With optB86b-vdW, we obtain for bismuth oxysulphide (Bi2O2S) (P4/nmm) a total magnetic moment of 0.00 μB per formula unit.

Calculations on AgRhTiS4 (Imma) with r2SCAN meta-GGA yield a total magnetic moment of 0.00 μB per formula unit.

Calculations on CoNiAgCu (Pmm2) with r2SCAN meta-GGA (remark: another spin order may be lower) yield a total magnetic moment of 2.55 μB per formula unit.

With r2SCAN meta-GGA, we obtain for NiV2Se4 (C2/m) a total magnetic moment of 0.00 μB per formula unit.

With r2SCAN meta-GGA, we obtain for KLaAu2Sb2 (P6_3/mmc) a total magnetic moment of 0.00 μB per formula unit.

With MS-B86bl, we obtain for TiVS4 (P-3m1) (remark: another spin order may be lower) a total magnetic moment of 1.00 μB per formula unit.

Calculations on ZrGaGe (Cmcm) with r2SCAN meta-GGA yield a total magnetic moment of 0.00 μB per formula unit.

Calculations on Mg3Sn2 (R-3c) with r2SCAN meta-GGA yield a total magnetic moment of 0.00 μB per formula unit.